W6MoRe2O24F3 (space group C2/m) by r2SCAN meta-GGA -> conventional cell volume 991.4 Å³, number of formula units Z 2, volume per atom 13.77 Å³
ordered Ba₃Mg₀.₅Zn₀.₅O₄ (space group R32) by MACE-MPA-0 (machine-learned potential) -> conventional cell volume (hexagonal axes, 48 atoms) 937.5 Å³
Li₂Be(CO₃)₂ (space group P1) by r2SCAN meta-GGA -> volume of the unit cell (11 atoms) 102.4 Å³, volume per atom 9.310 Å³
MgMn₆Sn₆ (space group P6/mmm) by DFT (PBEsol) -> unit cell volume (13 atoms) 219.0 Å³, volume per atom 16.84 Å³
ordered AlSb₀.₂₅As₀.₇₅ (space group P3m1) by PET-OMat-S (machine-learned potential) -> unit cell volume (8 atoms) 201.1 Å³, volume per atom 25.13 Å³
ordered Ba₀.₅Ca₁.₅Zn (space group C2/m) by r2SCAN meta-GGA -> cell volume V (24 atoms) 861.4 Å³, volume per atom 35.89 Å³
AuLi (space group P2₁3) by HSE06 hybrid DFT -> cell volume 123.9 Å³, number of atoms in the cell 8
GeSiO₃ (space group Amm2) by DFT (PBEsol) -> unit-cell volume (10 atoms) 115.3 Å³, volume per atom 11.53 Å³
Mn₂TeSe (space group R-3m) by PET-OMat-S (machine-learned potential) -> cell volume V (hexagonal axes) 259.5 Å³, number of formula units Z 3
Ge₁₃SiC₂ (space group Cm) by PET-MAD-S 1.6+D3(BJ) (machine-learned potential) -> cell volume V 617.5 Å³, number of formula units Z 2
Zr6O (space group P-31m) by r2SCAN meta-GGA -> cell volume (7 atoms) 143.2 Å³
La2FeIr3P4 (space group P-4m2) by r2SCAN meta-GGA -> unit cell volume 170.4 Å³, number of formula units Z 1, volume per atom 17.04 Å³
Ba2Ag2Te3 (space group R-3m) by r2SCAN+rVV10 -> unit cell volume (hexagonal axes) 717.4 Å³, number of atoms in the cell 21
Ta₂Mo₃C₂N₃ (space group P-6m2) by r2SCAN meta-GGA -> unit cell volume (10 atoms) 105.4 Å³, volume per atom 10.54 Å³
CsTlHgS2 (space group P2/c) by HSE06 hybrid DFT -> unit-cell volume 388.4 Å³, number of atoms in the cell 10, volume per atom 38.84 Å³
Rb5SI2Br (space group Cmcm) by r2SCAN+rVV10 -> volume of the unit cell 1552 Å³, number of atoms in the cell 36
ordered AcSc₂O₄I₀.₅Br₀.₅ (space group I4/mmm) by MACE-MPA-0+D3(BJ) (machine-learned potential) -> unit cell volume (32 atoms) 546.6 Å³
ZrRhPdGa (space group F-43m) by r2SCAN meta-GGA -> cell volume (Z = 4) 256.6 Å³, volume per atom 16.04 Å³
YAlTe2 (space group Pm) by HSE06 hybrid DFT -> cell volume V 105.1 Å³, number of atoms in the cell 4
AlTaC₂ (space group P4/mmm) by DFT (PBE) -> cell volume V 42.38 Å³, number of formula units Z 1
Nd₂US₅ (space group Pnma) by r2SCAN meta-GGA -> unit cell volume (32 atoms) 732.5 Å³, volume per atom 22.89 Å³
BaAu₂Ga (space group R-3m) by DFT-LDA -> unit cell volume (hexagonal axes) 292.4 Å³, number of atoms in the cell 12
BaSiO₃ (space group P2₁/c) by r2SCAN meta-GGA -> cell volume 617.6 Å³, number of formula units Z 8, volume per atom 15.44 Å³
TaNbWC3 (space group P3m1) by r2SCAN meta-GGA -> unit cell volume (Z = 1) 65.54 Å³
Al₃PAs₂ (space group P3m1) by DFT (PBE) -> unit cell volume (12 atoms) 271.4 Å³
SnHfO₄ (space group P-42₁m) by DFT (PBEsol) -> unit cell volume 147.7 Å³, number of atoms in the cell 12, volume per atom 12.31 Å³
xenotime-type LuPO₄ by r2SCAN meta-GGA -> volume of the conventional unit cell (Z = 4) 276.2 Å³
GeSi3 (space group P21/m) by r2SCAN meta-GGA -> volume of the conventional unit cell 166.5 Å³, number of atoms in the cell 8, volume per atom 20.81 Å³
ordered CsBaCl₁.₅I₁.₅ (space group Pmmm) by PET-OMAD-S+D3(BJ) (machine-learned potential) -> cell volume V 480.7 Å³, number of atoms in the cell 10
InAlBN₃ (space group P3m1) by MACE-MPA-0 (machine-learned potential) -> volume of the conventional unit cell 127.9 Å³, number of formula units Z 2, volume per atom 10.66 Å³
RbPtNiF₅ (space group Imma) by PBE+U -> unit cell volume (Z = 4) 512.6 Å³, volume per atom 16.02 Å³
Zn₂HfSiO₆ (space group R3) by OFR2 -> unit cell volume (hexagonal axes) 297.6 Å³, number of atoms in the cell 30